Calculated properties

Ga4LuNi (space group Cmcm) / r²SCAN / shear modulus G 52.9 GPa / modulus of elasticity 135 GPa / transverse contraction ratio 0.28 / crystallographic density D_x 8.71 g cm⁻³ / bulk modulus (K) 103 GPa / universal anisotropy 0.41
AgMg2Sc (space group Cmcm) / r²SCAN / shear modulus G 24.3 GPa / modulus of elasticity 64.0 GPa / transverse contraction ratio 0.32 / crystallographic density D_x 3.94 g cm⁻³ / bulk modulus (K) 58.4 GPa / universal anisotropy 3.5
TlZnPO4 (space group P21) / r²SCAN / shear modulus G 17.8 GPa / modulus of elasticity 47.5 GPa / transverse contraction ratio 0.33 / crystallographic density D_x 5.75 g cm⁻³ / bulk modulus (K) 45.6 GPa / universal anisotropy 0.84
CaGe2Pd4Sr (space group P-6m2) / r²SCAN / shear modulus G 28.3 GPa / modulus of elasticity 74.6 GPa / transverse contraction ratio 0.32 / crystallographic density D_x 7.02 g cm⁻³ / bulk modulus (K) 62.1 GPa / universal anisotropy 0.74
Al2CuRh3 (space group P4/mmm) / r²SCAN / shear modulus G 103 GPa / modulus of elasticity 267 GPa / transverse contraction ratio 0.29 / crystallographic density D_x 9.05 g cm⁻³ / bulk modulus (K) 212 GPa / universal anisotropy 0.27
CsOH·3H2O (space group P21/c) / r2SCAN+rVV10 / shear modulus G 5.1 GPa / modulus of elasticity 14.1 GPa / transverse contraction ratio 0.39 / crystallographic density D_x 2.78 g cm⁻³ / bulk modulus (K) 20.4 GPa / universal anisotropy 1.2
MnO6SnTe (space group P-31c) / r2SCAN+U / shear modulus G 57.9 GPa / modulus of elasticity 151 GPa / transverse contraction ratio 0.30 / crystallographic density D_x 5.98 g cm⁻³ / bulk modulus (K) 115 GPa / universal anisotropy 0.67
tricopper silicide (Cu3Si) (space group I4/mmm) / r²SCAN / shear modulus G 66.4 GPa / modulus of elasticity 176 GPa / transverse contraction ratio 0.32 / crystallographic density D_x 7.83 g cm⁻³ / bulk modulus (K) 164 GPa / universal anisotropy 0.63
CaSbSc (space group P4/nmm) / r2SCAN+rVV10 / shear modulus G 35.9 GPa / modulus of elasticity 88.1 GPa / transverse contraction ratio 0.23 / crystallographic density D_x 4.24 g cm⁻³ / bulk modulus (K) 53.5 GPa / universal anisotropy 0.19
AlGd3O (space group P4/mbm) / r²SCAN / shear modulus G 38 GPa / modulus of elasticity 98 GPa
La3NS3 (space group Pnma) / r²SCAN / shear modulus G 29 GPa / modulus of elasticity 74 GPa
stannite-type CdCu2SiTe4 / r²SCAN / shear modulus G 24 GPa / modulus of elasticity 62 GPa
orthorhombic CaO3V (space group Pnma) / r2SCAN+U / shear modulus G 100 GPa / modulus of elasticity 255 GPa
F6KRb2Sc (space group P21/c) / r²SCAN / shear modulus G 13.9 GPa / modulus of elasticity 37.3 GPa / transverse contraction ratio 0.34 / crystallographic density D_x 3.36 g cm⁻³ / bulk modulus (K) 38.3 GPa / universal anisotropy 0.74
MgMoPd6 (space group P4/mmm) / r²SCAN / shear modulus G 87.4 GPa / modulus of elasticity 226 GPa / transverse contraction ratio 0.29 / crystallographic density D_x 10.5 g cm⁻³ / bulk modulus (K) 183 GPa / universal anisotropy 0.60
NiAgBi2 (space group P-3m1) / r²SCAN / shear modulus G 27.1 GPa / modulus of elasticity 72.7 GPa / transverse contraction ratio 0.34 / crystallographic density D_x 10.8 g cm⁻³ / bulk modulus (K) 75.9 GPa / universal anisotropy 0.66
B4H20K2MgN4 (space group I41/a) / r²SCAN / shear modulus G 5.5 GPa / modulus of elasticity 14.7 GPa / transverse contraction ratio 0.33 / crystallographic density D_x 1.21 g cm⁻³ / bulk modulus (K) 14.3 GPa / universal anisotropy 1.4
Ta4Ti (space group C2/m) / r²SCAN / shear modulus G 47 GPa / modulus of elasticity 130 GPa
BiO6PdSb (space group P312) / r²SCAN / shear modulus G 64.4 GPa / modulus of elasticity 169 GPa / transverse contraction ratio 0.31 / crystallographic density D_x 7.46 g cm⁻³ / bulk modulus (K) 145 GPa / universal anisotropy 0.50
AsDyTe (space group Pnma) / r²SCAN / shear modulus G 47.3 GPa / modulus of elasticity 116 GPa / transverse contraction ratio 0.23 / crystallographic density D_x 8.01 g cm⁻³ / bulk modulus (K) 70.3 GPa / universal anisotropy 0.24
bismuth arsenide (BiAs) (space group R3m) / r2SCAN+rVV10 / shear modulus G 26.1 GPa / modulus of elasticity 65.8 GPa / transverse contraction ratio 0.26 / crystallographic density D_x 8.46 g cm⁻³ / bulk modulus (K) 41.1 GPa / universal anisotropy 2.6
BaTe3Zr (space group Pnma) / r2SCAN+rVV10 / shear modulus G 21.3 GPa / modulus of elasticity 54.0 GPa / transverse contraction ratio 0.27 / crystallographic density D_x 6.06 g cm⁻³ / bulk modulus (K) 37.9 GPa / universal anisotropy 0.84
GeSc2Te4 (space group P2/m) / r2SCAN+rVV10 / shear modulus G 31 GPa / modulus of elasticity 77 GPa
CaF6Sr2 (space group Immm) / r²SCAN / shear modulus G 37 GPa / modulus of elasticity 96 GPa
CaN2V (space group R-3m) / GGA-PBEsol / shear modulus G 135 GPa / modulus of elasticity 328 GPa
Al3CuO10Si2 (space group Pca21) / r²SCAN / shear modulus G 85 GPa / modulus of elasticity 216 GPa
CGaTa3 (space group Cmcm) / r²SCAN / shear modulus G 105 GPa / modulus of elasticity 274 GPa / transverse contraction ratio 0.30 / crystallographic density D_x 14.2 g cm⁻³ / bulk modulus (K) 232 GPa / universal anisotropy 1.4
As4Ni3PdSr2 (space group P-4m2) / r²SCAN / shear modulus G 43.4 GPa / modulus of elasticity 114 GPa / transverse contraction ratio 0.31 / crystallographic density D_x 7.06 g cm⁻³ / bulk modulus (K) 99.4 GPa / universal anisotropy 0.16
CrNi14Si (space group Pmmm) / r²SCAN / shear modulus G 97 GPa / modulus of elasticity 252 GPa
HfSiTa2 (space group Cmcm) / r²SCAN / shear modulus G 92.5 GPa / modulus of elasticity 238 GPa / transverse contraction ratio 0.28 / crystallographic density D_x 13.2 g cm⁻³ / bulk modulus (K) 183 GPa / universal anisotropy 0.24
Ca3Ag2Sn (space group P-3m1) / r²SCAN / shear modulus G 25.0 GPa / modulus of elasticity 62.7 GPa / transverse contraction ratio 0.25 / crystallographic density D_x 4.84 g cm⁻³ / bulk modulus (K) 42.3 GPa / universal anisotropy 0.40
SnTe5 (space group P2/m) / r2SCAN+rVV10 / shear modulus G 12 GPa / modulus of elasticity 33 GPa